With PET-MAD-S 1.6+D3(BJ) (machine-learned potential), we obtain for Hg2AtBr3 [Cm] a volume of the unit cell (Z = 4) of 837.1 Å³.